r2SCAN meta-GGA predicts that Zn7Zr in P4/mmm has an interband ε_2 at 3 eV of 21 and an interband ε_2 at 5 eV of 8.1.

r2SCAN meta-GGA gives Y2Ag2GeSi in P-6m2 an interband ε_2 at 0.5 eV of 8.2, an interband ε_2 at 0.75 eV of 8.0, an interband ε_2 at 1 eV of 34, an interband ε_2 at 1.25 eV of 40, an interband ε_2 at 1.5 eV of 24 and an interband ε_2 at 2 eV of 22.

r2SCAN meta-GGA gives GaIn4Pt in I41/amd an interband ε_2 at 3 eV of 9.8 and an interband ε_2 at 5 eV of 4.3.

r2SCAN+rVV10 predicts that Y4PTe2Se in P2/m has an interband ε_2 at 3 eV of 4.4 and an interband ε_2 at 5 eV of 9.3.

r2SCAN meta-GGA predicts that Au2TiAl in Fm-3m has an interband ε_2 at 3 eV of 14 and an interband ε_2 at 5 eV of 8.6.

r2SCAN+rVV10 predicts that La2Ge2Bi in P4/mbm has an interband ε_2 at 0.5 eV of 50, an interband ε_2 at 0.75 eV of 46, an interband ε_2 at 1 eV of 31, an interband ε_2 at 1.25 eV of 30, an interband ε_2 at 1.5 eV of 23 and an interband ε_2 at 2 eV of 24.

r2SCAN meta-GGA gives Co3FeY2Si4 in P-4m2 an interband ε_2 at 0.5 eV of 41, an interband ε_2 at 0.75 eV of 37, an interband ε_2 at 1 eV of 25, an interband ε_2 at 1.25 eV of 18, an interband ε_2 at 1.5 eV of 18 and an interband ε_2 at 2 eV of 13.

r2SCAN meta-GGA predicts that ZnAuCu2Y4 in R-3m has an interband ε_2 at 3 eV of 8.5 and an interband ε_2 at 5 eV of 6.1.

r2SCAN meta-GGA predicts that RbOs2O6 in Fd-3m has an interband ε_2 at 0.5 eV of 37, an interband ε_2 at 0.75 eV of 24, an interband ε_2 at 1 eV of 23, an interband ε_2 at 1.25 eV of 19, an interband ε_2 at 1.5 eV of 15 and an interband ε_2 at 2 eV of 3.6.

r2SCAN meta-GGA predicts that Pt3Pd2B2 in C2/m has an interband ε_2 at 0.5 eV of 48, an interband ε_2 at 0.75 eV of 49, an interband ε_2 at 1 eV of 39, an interband ε_2 at 1.25 eV of 25, an interband ε_2 at 1.5 eV of 22 and an interband ε_2 at 2 eV of 15.

r2SCAN meta-GGA gives CdCoY2C in P4/mmm an interband ε_2 at 0.5 eV of 61, an interband ε_2 at 0.75 eV of 31, an interband ε_2 at 1 eV of 20, an interband ε_2 at 1.25 eV of 17, an interband ε_2 at 1.5 eV of 16 and an interband ε_2 at 2 eV of 15.

r2SCAN meta-GGA predicts that ZrNbO4 in I41md has an interband ε_2 at 3 eV of 0.26 and an interband ε_2 at 5 eV of 4.7.

r2SCAN meta-GGA predicts that ScPd2Al in P63/mmc has an interband ε_2 at 3 eV of 13 and an interband ε_2 at 5 eV of 5.6.

r2SCAN meta-GGA gives YHfRhIr in F-43m an interband ε_2 at 3 eV of 7.8 and an interband ε_2 at 5 eV of 11.

r2SCAN meta-GGA predicts that PtRuCrW in Pmmm has an interband ε_2 at 3 eV of 27 and an interband ε_2 at 5 eV of 10.

r2SCAN meta-GGA gives WMoCo2P4 in P-6m2 an interband ε_2 at 3 eV of 17 and an interband ε_2 at 5 eV of 13.

r2SCAN meta-GGA predicts that Zn2Cu4Y3 in Amm2 has an interband ε_2 at 3 eV of 9.9 and an interband ε_2 at 5 eV of 5.4.

r2SCAN meta-GGA gives Au9Ag2Ge in P4/mmm an interband ε_2 at 3 eV of 8.7 and an interband ε_2 at 5 eV of 5.0.

r2SCAN meta-GGA predicts that Ta3Nb5 in P4/mmm has an interband ε_2 at 0.5 eV of 17, an interband ε_2 at 0.75 eV of 7.6, an interband ε_2 at 1 eV of 7.5, an interband ε_2 at 1.25 eV of 9.4, an interband ε_2 at 1.5 eV of 10 and an interband ε_2 at 2 eV of 12.

r2SCAN meta-GGA predicts that Sc2CSe in R-3m has an interband ε_2 at 3 eV of 7.6 and an interband ε_2 at 5 eV of 9.2.

r2SCAN meta-GGA predicts that Zn2AgBa in Pmmn has an interband ε_2 at 0.5 eV of 71, an interband ε_2 at 0.75 eV of 32, an interband ε_2 at 1 eV of 23, an interband ε_2 at 1.25 eV of 17, an interband ε_2 at 1.5 eV of 15 and an interband ε_2 at 2 eV of 10.

r2SCAN meta-GGA gives HfNbRu2 in P4/mmm an interband ε_2 at 3 eV of 23 and an interband ε_2 at 5 eV of 15.

r2SCAN meta-GGA gives Zn2Ag10Ba in Fmmm an interband ε_2 at 3 eV of 3.2 and an interband ε_2 at 5 eV of 4.9.

r2SCAN meta-GGA gives NbWMoMn in F-43m an interband ε_2 at 0.5 eV of 100, an interband ε_2 at 0.75 eV of 43, an interband ε_2 at 1 eV of 36, an interband ε_2 at 1.25 eV of 70, an interband ε_2 at 1.5 eV of 64 and an interband ε_2 at 2 eV of 35.

r2SCAN meta-GGA gives Al2MgY in P4/mmm an interband ε_2 at 3 eV of 13 and an interband ε_2 at 5 eV of 8.2.

r2SCAN meta-GGA gives FeMnTi2 in P4/mmm an interband ε_2 at 0.5 eV of 49, an interband ε_2 at 0.75 eV of 35, an interband ε_2 at 1 eV of 25, an interband ε_2 at 1.25 eV of 25, an interband ε_2 at 1.5 eV of 23 and an interband ε_2 at 2 eV of 23.

r2SCAN+rVV10 predicts that Bi4Zn2Ca3 in C2/m has an interband ε_2 at 0.5 eV of 9.0, an interband ε_2 at 0.75 eV of 6.2, an interband ε_2 at 1 eV of 6.1, an interband ε_2 at 1.25 eV of 6.0, an interband ε_2 at 1.5 eV of 7.4 and an interband ε_2 at 2 eV of 15.

r2SCAN meta-GGA gives Nb2Sc2C3 in C2/m an interband ε_2 at 0.5 eV of 42, an interband ε_2 at 0.75 eV of 29, an interband ε_2 at 1 eV of 21, an interband ε_2 at 1.25 eV of 15, an interband ε_2 at 1.5 eV of 15 and an interband ε_2 at 2 eV of 11.

r2SCAN meta-GGA predicts that Pd9ZrY2 in P4/mmm has an interband ε_2 at 3 eV of 21 and an interband ε_2 at 5 eV of 9.5.

r2SCAN meta-GGA predicts that MnVTiN in I4mm has an interband ε_2 at 0.5 eV of 8.3, an interband ε_2 at 0.75 eV of 23, an interband ε_2 at 1 eV of 36, an interband ε_2 at 1.25 eV of 28, an interband ε_2 at 1.5 eV of 23 and an interband ε_2 at 2 eV of 19.

r2SCAN meta-GGA predicts that Zn3Ag in Imm2 has an interband ε_2 at 0.5 eV of 35, an interband ε_2 at 0.75 eV of 15, an interband ε_2 at 1 eV of 12, an interband ε_2 at 1.25 eV of 8.6, an interband ε_2 at 1.5 eV of 12 and an interband ε_2 at 2 eV of 28.

r2SCAN meta-GGA predicts that Zn2MoHf2 in Cmmm has an interband ε_2 at 0.5 eV of 36, an interband ε_2 at 0.75 eV of 30, an interband ε_2 at 1 eV of 36, an interband ε_2 at 1.25 eV of 27, an interband ε_2 at 1.5 eV of 17 and an interband ε_2 at 2 eV of 12.